Simulation summary

According to PBEsol, Cu1 Sc2 Zn3 in R3̄m, rhombohedral has a logarithmic mean energy of the phonons that couple of 15.0 meV, a London penetration depth without defects of 56 nm, a coherence length without defects of 645 nm, a product of λ and the phonons' mean square energy of 132 meV² and a thermodynamic critical field at 0 K of 7 mT.
At the PBEsol level, Al3 Cu1 Ge2 Sc3 in P6̄2m, hexagonal shows a logarithmic mean energy of the phonons that couple of 21.8 meV, a London penetration depth without defects of 66 nm, a coherence length without defects of 3308 nm and a product of λ and the phonons' mean square energy of 221 meV².
According to PBEsol, Po1 Sn1 Th2 in R3m, rhombohedral has a logarithmic mean energy of the phonons that couple of 8.5 meV and a product of λ and the phonons' mean square energy of 18 meV².
According to PBEsol, Ca1 H2 La3 in R3̄m, rhombohedral has a logarithmic mean energy of the phonons that couple of 8.3 meV, a London penetration depth without defects of 83 nm, a coherence length without defects of 40 nm, a spread of the superconducting gap over the Fermi surface of 39 % and a product of λ and the phonons' mean square energy of 469 meV².
According to PBEsol, Cu1 Sb1 Zn1 in F4̄3m, cubic has a logarithmic mean energy of the phonons that couple of 9.3 meV, a London penetration depth without defects of 38 nm, a coherence length without defects of 3687 nm and a product of λ and the phonons' mean square energy of 64 meV².
At the PBEsol level, ThIr3P in I4mm shows a logarithmic mean energy of the phonons that couple of 14.0 meV, a London penetration depth without defects of 79 nm, a coherence length without defects of 498 nm and a product of λ and the phonons' mean square energy of 161 meV².
According to PBEsol, ScMgIr2 in Fm-3m has a logarithmic mean energy of the phonons that couple of 14.7 meV and a product of λ and the phonons' mean square energy of 65 meV².
According to PBEsol, LiHg3 in Pm-3m has a logarithmic mean energy of the phonons that couple of 5.0 meV, a London penetration depth without defects of 34 nm, a coherence length without defects of 330 nm, a spread of the superconducting gap over the Fermi surface of 36 % and a product of λ and the phonons' mean square energy of 70 meV².
At the PBEsol level, Cs1 Pb1 Pt1 in P2₁/m, monoclinic shows a logarithmic mean energy of the phonons that couple of 5.6 meV, a London penetration depth without defects of 88 nm, a coherence length without defects of 1188 nm and a product of λ and the phonons' mean square energy of 30 meV².
At the PBEsol level, Au4 Hg1 Na1 in F4̄3m, cubic shows a logarithmic mean energy of the phonons that couple of 5.2 meV, a London penetration depth without defects of 54 nm, a coherence length without defects of 5251 nm and a product of λ and the phonons' mean square energy of 21 meV².
At the PBEsol level, ScBeSi in P4/nmm shows a logarithmic mean energy of the phonons that couple of 26.0 meV, a London penetration depth without defects of 58 nm, a coherence length without defects of 718 nm and a product of λ and the phonons' mean square energy of 471 meV².
At the PBEsol level, Zr2PdH2 in I4/mmm shows a logarithmic mean energy of the phonons that couple of 12.6 meV, a London penetration depth without defects of 51 nm, a coherence length without defects of 173 nm, a spread of the superconducting gap over the Fermi surface of 47 % and a product of λ and the phonons' mean square energy of 902 meV².